| Crystal | Space group | Theory | Conventional cell volume (Z = 2) [Å³] |
|---|---|---|---|
| tetragonal Ba2NbS2Se2 | I4/mmm | PBEsol | 369.0 |